DFT results

isokite (CaMgPO4F), +2.25% shear strain between [100] and [010]; revM11; calculated Eg: 13.55 eV
CsGa(SO4)2 (P-3); r2SCAN+rVV10; B0: 37 GPa
Lu6Ge4O17 (P2/c, No. 13), Cl_O, site 4g at 0.49 0.42 0.61; r2SCAN with HSE06 band edges; (+/-) charge transition level above the VBM: 4.14 eV
RbAgIrF6 (C2, No. 5); DFT (r2SCAN); mean Bader charge on rubidium atoms: 0.94 e; mean Bader charge on silver atoms: 0.81 e; mean Bader charge on iridium atoms: 2.16 e; mean Bader charge on fluorine atoms: -0.65 e